{"compound": "Ba₂PtTe", "space_group": "Fm3̄m, No. 225", "system": "temperature: 600, bands: hse06, carriers: electrons, doping: 19", "method": "perturbation theory (r2SCAN)", "ε∞ used in AMSET": 11.3}
{"compound": "AsCdSbZn", "space_group": "P2₁2₁2₁, No. 19", "system": "temperature: 600, bands: hse06, carriers: holes, doping: 19", "method": "perturbation theory (r2SCAN)", "ε∞ used in AMSET": 19.8}
{"compound": "Cs₂S₇Sb₄", "space_group": "C2/c, No. 15", "method": "perturbation theory (r2SCAN)", "ε∞ used in AMSET": 6.3}
{"compound": "Ag3AuIn2Ga2Te8", "space_group": "P-4", "method": "perturbation theory (r2SCAN)", "ε∞ used in AMSET": 11.1}
{"compound": "Ca5Sb2Te2", "space_group": "Cmce", "method": "perturbation theory (r2SCAN)", "ε∞ used in AMSET": 8.3}
{"compound": "In₂MgO₆Sn", "space_group": "Ibca, No. 73", "system": "temperature: 300, bands: hse06, carriers: electrons, doping: 19", "method": "perturbation theory (r2SCAN)", "ε∞ used in AMSET": 3.9}
{"compound": "Ga₂GeTe", "space_group": "I4̄2d, No. 122", "system": "temperature: 600, bands: hse06, carriers: electrons, doping: 19", "method": "perturbation theory (r2SCAN)", "ε∞ used in AMSET": 13.6}